r²SCAN run on SnPaMn4S8 (R3m, No. 160) finished: theoretical band gap = 0.00 eV
HSE run on Al2Fe3Cr (Cmmm, No. 65) finished: theoretical band gap = 0.00 eV
HSE run on MgAl2TeSe3 (P1) finished: theoretical band gap = 3.16 eV
GFN1-xTB (tight binding) run on C3Si (Pmma) finished: theoretical band gap = 1.27 eV
r2SCAN+rVV10 run on PdCo3Te8 (C2/m, No. 12) finished: theoretical band gap = 0.00 eV
r2SCAN+SOC run on PbSiGe6 (I-4, No. 82), +1% (001) biaxial strain finished: theoretical band gap = 0.00 eV
HSE run on rutile-type CoF2 finished: theoretical band gap = 5.03 eV
GGA-PBEsol run on PbHgCa2 (Fm-3m, No. 225), with the lattice vectors of Ca2HgGe finished: theoretical band gap = 0.00 eV
MS1 run on C13H10N4S5 (C2, No. 5), under 0.5 GPa pressure finished: theoretical band gap = 0.63 eV
r2SCAN+rVV10 run on monoclinic As2Se3 (P21/c) (remark: doubtful: the k-points may have missed a band edge, or a crossing of bands) finished: theoretical band gap = 1.55 eV; vs observed: band gap 2.1 eV (crystalline)
HSE run on C11H20N2O4 (P-1) finished: theoretical band gap = 5.95 eV
r²SCAN run on Zn2Cu9La (I41/amd, No. 141) finished: theoretical band gap = 0.00 eV